DFT results

Q: What does r2SCAN give for Cu3Sn [P4/nmm]?
A: The unit cell volume is 124.4 Å³, the number of atoms in the cell is 8 and the volume per atom is 15.55 Å³.

Q: What does PET-OMat-S (machine-learned potential) give for tetragonal Ag$_{2}$AuAsS$_{4}$ [P$\bar{4}$2m, No. 111]?
A: The unit cell volume is 185.0 Å³ and the number of formula units Z is 1.

Q: What does PBEsol give for CuInSeS [P-4]?
A: The unit cell volume (Z = 4) is 358.4 Å³.

Q: What does PBEsol give for rhombohedral ZrBaO$_{3}$ [R$\bar{3}$, No. 148]?
A: The unit cell volume (hexagonal axes, 30 atoms) is 479.9 Å³.

Task: estimate the HSEsol result for monoclinic NbCa$_{2}$O$_{3}$ [C2/m, No. 12].
Answer: unit cell volume 143.0 Å³ and number of atoms in the cell 12

Task: estimate the HSE06 result for hexagonal ZnMg$_{2}$BN$_{3}$ [P6$_{3}$/mmc, No. 194].
Answer: unit cell volume (14 atoms) 169.8 Å³

Task: estimate the PET-OMat-S (machine-learned potential) result for monoclinic Bi$_{3}$Hf$_{2}$Sb$_{3}$ [Cm, No. 8].
Answer: unit cell volume (Z = 2) 431.1 Å³

Q: What does rev-vdW-DF2 give for orthorhombic GaB$_{3}$N$_{3}$P [Pmm2, No. 25]?
A: The unit cell volume (8 atoms) is 94.28 Å³.

Q: What does r2SCAN+D3(BJ) give for monoclinic C$_{7}$H$_{8}$S [P2$_{1}$, No. 4]?
A: The unit cell volume is 327.5 Å³ and the number of atoms in the cell is 32.

Task: estimate the r2SCAN result for hexagonal Ca$_{5}$Sb$_{3}$ [P6$_{3}$/mcm, No. 193].
Answer: unit cell volume 495.4 Å³ and number of atoms in the cell 16

Task: estimate the PET-OMAD-S (machine-learned potential) result for RuSi [P4/nmm].
Answer: unit cell volume 51.97 Å³, number of formula units Z 2 and volume per atom 12.99 Å³

Task: estimate the LDA result for cubic NiS [Fm$\bar{3}$m, No. 225].
Answer: unit cell volume 97.41 Å³ and number of atoms in the cell 8

Q: What does CAM-B3LYP give for rhombohedral BiCa$_{2}$I [R$\bar{3}$m, No. 166]?
A: The unit cell volume (hexagonal axes) is 435.8 Å³ and the number of atoms in the cell is 12.

Q: What does EAM (force field) give for Co5NiCu10 [Amm2]?
A: The unit cell volume is 368.9 Å³ and the number of formula units Z is 2.

Task: estimate the BEEF-vdW result for tetragonal Pd$_{3}$V$_{2}$ [I4/mmm, No. 139].
Answer: unit cell volume 146.4 Å³, number of formula units Z 2 and volume per atom 14.64 Å³

Q: What does BEEF-vdW give for rock-salt VO [Fm-3m]?
A: The unit cell volume is 79.28 Å³, the number of formula units Z is 4 and the volume per atom is 9.910 Å³.